DFT-LDA run on ordered In₀.₂₅Ga₀.₇₅Se₀.₅S₀.₅ (space group P3m1, no. 156) finished: volume of the conventional unit cell = 184.7 Å³, number of atoms in the cell = 8
MACE-MPA-0 (machine-learned potential) run on Fe-Ir-Mg compound FeIr₂Mg₃ (space group P4/mmm, no. 123) (remark: not the ground state) finished: volume of the conventional unit cell (Z = 1) = 91.25 Å³
PET-OMat-S (machine-learned potential) run on PrAgSb2 (space group P4/nmm) finished: volume of the conventional unit cell (Z = 2) = 209.5 Å³
r2SCAN meta-GGA run on YBiO₃ (yttrium bismuth oxide) (space group R3c, no. 161) finished: volume of the conventional unit cell (hexagonal axes, 30 atoms) = 473.0 Å³
PET-OMat-S (machine-learned potential) run on RuNiPt2 (space group P4/mmm) finished: volume of the conventional unit cell (Z = 1) = 57.17 Å³, volume per atom = 14.29 Å³
PBE+D3(BJ) run on Ba₂AuGaBr₈ (barium gold gallium bromide) (space group P4mm, no. 99) finished: volume of the conventional unit cell = 384.1 Å³, number of formula units Z = 1
r²SCAN+D3(BJ) run on Sb₂Te₃ (antimony telluride) (space group P-3m1, no. 164) finished: volume of the conventional unit cell (Z = 1) = 166.6 Å³
PET-OMat-S (machine-learned potential) run on CoNiPtSi₆ (cobalt nickel platinum silicide) (space group Imm2, no. 44) finished: volume of the conventional unit cell (18 atoms) = 252.7 Å³
DFT (PBE) run on Zr₃Mo₄Mn₆B (zirconium molybdenum manganese boride) (space group P6₃/mmc, no. 194) finished: volume of the conventional unit cell (28 atoms) = 437.6 Å³
PW91 run on rhombohedral BiAlO₃ (space group R3c, no. 161) finished: volume of the conventional unit cell (hexagonal axes, 30 atoms) = 341.9 Å³, volume per atom = 11.40 Å³
r2SCAN meta-GGA run on NaSrLaZn₃O₆ (space group P1, no. 1) finished: volume of the conventional unit cell = 175.1 Å³, number of formula units Z = 1
HSEsol run on TlPbCl3 (space group R3c) finished: volume of the conventional unit cell (hexagonal axes) = 987.6 Å³, number of formula units Z = 6
HSE06 hybrid DFT run on NaHg₂GaS₄ (sodium mercury gallium sulfide) (space group I-42m, no. 121) finished: volume of the conventional unit cell = 393.7 Å³, number of atoms in the cell = 16, volume per atom = 24.61 Å³
DFT (PBE) run on inverse trirutile Mn₂TeO₆ (space group P4₂/mnm, no. 136) finished: volume of the conventional unit cell (18 atoms) = 195.8 Å³
r²SCAN+rVV10 run on Na₃CdSbSe₄ (space group P2₁/c, no. 14) finished: volume of the conventional unit cell = 922.7 Å³, number of atoms in the cell = 36
PET-MAD-S 1.6 (machine-learned potential) run on SrSnO₃ (strontium stannate) (space group Imma, no. 74) finished: volume of the conventional unit cell (20 atoms) = 265.4 Å³
PBEsol+U run on beta-cristobalite aluminum phosphate finished: volume of the conventional unit cell = 424.9 Å³, number of formula units Z = 4
DFT (PBEsol) run on Hf-Nb-Al compound Hf₂NbAl (space group Cmcm, no. 63) finished: volume of the conventional unit cell (Z = 4) = 300.7 Å³
r2SCAN meta-GGA run on NaBH4 (space group P42/nmc) finished: volume of the conventional unit cell (Z = 2) = 107.0 Å³
r2SCAN meta-GGA run on ZrTiCN (space group P4/mmm, no. 123) finished: volume of the conventional unit cell = 45.09 Å³, number of formula units Z = 1
optB86b-vdW run on Mn2GeAl (space group P4/mmm) finished: volume of the conventional unit cell = 49.72 Å³, number of formula units Z = 1
r2SCAN meta-GGA run on Na₃YBr₆ (sodium yttrium bromide) (space group P2₁/c, no. 14) finished: volume of the conventional unit cell = 592.0 Å³, number of formula units Z = 2
DFT-LDA run on Li₂GaO₂F (space group P-3m1, no. 164) finished: volume of the conventional unit cell = 50.68 Å³, number of atoms in the cell = 6
PET-OMAD-S (machine-learned potential) run on Cd2SSe (space group R-3m) finished: volume of the conventional unit cell (hexagonal axes) = 252.4 Å³, number of formula units Z = 3, volume per atom = 21.03 Å³
DFT (PBEsol) run on Fe2AuCo2NiGa2 (space group P-4m2) finished: volume of the conventional unit cell = 97.45 Å³, number of formula units Z = 1
MACE-MPA-0 (machine-learned potential) run on In₄GaSb₅ (indium gallium antimonide) (space group R3m, no. 160) finished: volume of the conventional unit cell (hexagonal axes) = 1046 Å³, number of formula units Z = 3, volume per atom = 34.85 Å³
r2SCAN meta-GGA run on Sc₆Al₂N (scandium aluminum nitride) (space group Fm-3m, no. 225) finished: volume of the conventional unit cell = 697.0 Å³, number of formula units Z = 4
DFT (PBEsol) run on PdIrGe₂ (palladium iridium germanide) (space group Pmc2₁, no. 26) finished: volume of the conventional unit cell = 124.8 Å³, number of atoms in the cell = 8, volume per atom = 15.60 Å³
DFT (PBE) run on Au-Ag compound Au₄Ag (space group Immm, no. 71) finished: volume of the conventional unit cell (Z = 2) = 178.8 Å³
SevenNet-l3i5 (machine-learned potential) run on ordered Mg₀.₅Zn₀.₅O (space group Pmmn, no. 59) finished: volume of the conventional unit cell (8 atoms) = 79.32 Å³, volume per atom = 9.915 Å³
DFT (PBEsol) run on InGa4N5 (space group Cm) finished: volume of the conventional unit cell (20 atoms) = 242.1 Å³, volume per atom = 12.10 Å³
DFT (PBEsol) run on BaSrZr₂O₆ (barium strontium zirconium oxide) (space group Cmmm, no. 65) finished: volume of the conventional unit cell = 284.9 Å³, number of formula units Z = 2, volume per atom = 14.25 Å³